TlLiSb2 (space group No. 123)
functional: r2SCAN+rVV10
magnetic moment per formula unit: 0.00 μB